Calculated properties

| Formula | Space group | Functional | Remark | Result |
|---|---|---|---|---|
| Co2PtMn | Pmmm, No. 47 | r²SCAN | - | unit cell volume 51.66 Å³; number of atoms in the cell 4 |
| LiCuZrS3 | Cmc2_1, No. 36 | r²SCAN | - | unit cell volume 453.1 Å³; number of formula units Z 4; volume per atom 18.88 Å³ |
| chalcopyrite copper indium telluride | - | r2SCAN+rVV10 | - | unit-cell volume 476.8 Å³; number of atoms in the cell 16; volume per atom 29.80 Å³ |
| Ba4Zr2SnPbO12 | I4/mmm | SevenNet-0 (machine-learned potential) | - | unit cell volume (40 atoms) 618.3 Å³; volume per atom 15.46 Å³ |
| Hf3ZrS4Se4 | P3m1, No. 156 | PBE+D3(BJ) | - | unit cell volume 275.1 Å³; number of formula units Z 1 |
| Mg5LaY4 | P4/mmm, No. 123 | PBE | - | volume of the unit cell (10 atoms) 281.6 Å³; volume per atom 28.16 Å³ |
| BaSm2O4 | Pnma | r2SCAN+rVV10 | - | conventional cell volume 457.8 Å³; number of formula units Z 4 |
| Li2BaS2 | I4/mmm | PBEsol | - | conventional cell volume 196.8 Å³; number of atoms in the cell 10 |
| CdSnPAs | R3m | PET-OMat-S (machine-learned potential) | - | volume of the conventional unit cell (hexagonal axes) 337.6 Å³; number of atoms in the cell 12; volume per atom 28.13 Å³ |
| SrSc2TiO6 | R3, No. 146 | RPBE | - | volume of the conventional unit cell (hexagonal axes) 387.2 Å³; number of formula units Z 3 |
| NbCoBe4 | Cmmm, No. 65 | r²SCAN | - | volume of the conventional unit cell (12 atoms) 119.5 Å³ |
| KI | Fm-3m | PBE | - | cell volume (Z = 4) 369.6 Å³; volume per atom 46.20 Å³ |
| Sc2HfAl | P4/mmm, No. 123 | r²SCAN | - | cell volume (Z = 1) 84.60 Å³; volume per atom 21.15 Å³ |
| Ba6Ge25 | P4_132, No. 213 | PBE0 | - | cell volume 3130 Å³; number of formula units Z 4 |
| IrAg | R-3m, No. 166 | r²SCAN | - | volume of the conventional unit cell (hexagonal axes, Z = 3) 93.24 Å³ |
| Mg3AgCu2 | P-3m1, No. 164 | PET-OMat-S (machine-learned potential) | - | cell volume 99.37 Å³; number of formula units Z 1 |
| Ba3CuGe5 | P-62m, No. 189 | r2SCAN+rVV10 | - | unit cell volume (18 atoms) 477.4 Å³ |
| W3C | Pnma | r²SCAN | - | unit-cell volume 208.8 Å³; number of formula units Z 4 |
| pseudocubic Si3P4 | P-43m, No. 215 | PET-OMat-S (machine-learned potential) | - | unit cell volume (7 atoms) 131.6 Å³ |
| Ru5Pt | P-6m2 | PET-OMAD-S (machine-learned potential) | - | unit cell volume 81.53 Å³; number of atoms in the cell 6 |
| Ag3AuSn4Sb4 | P-43m, No. 215 | PBEsol | - | volume of the conventional unit cell (12 atoms) 305.7 Å³ |
| C11H15AuCl2N2O2 | P1, No. 1 | rVV10 | doubtful: the cell isn't fully relaxed | cell volume (Z = 1) 327.7 Å³ |
| TiWN2 | R-3m | PET-OMAD-S (machine-learned potential) | - | unit-cell volume (hexagonal axes, Z = 3) 115.4 Å³ |
| Ba3CoO6 | C2/m, No. 12 | SevenNet-0 (machine-learned potential) | - | unit cell volume 328.9 Å³; number of formula units Z 2 |